Computed values

Crystal & Space group & Functional & net magnetisation per magnetic atom with non-collinear spins allowed [μ_B] \\
\hline
RuFeNiMgO$_6$ & #146 & r²SCAN & 0.00 \\
Rb$_2$GeIr$_3$O$_{12}$ & #166 & r²SCAN & 0.00 \\